Calculated properties

[r2SCAN meta-GGA] Ca2AuIn7 [No. 115]: interband imaginary permittivity ε″ at 3 eV = 13, interband imaginary permittivity ε″ at 5 eV = 3.8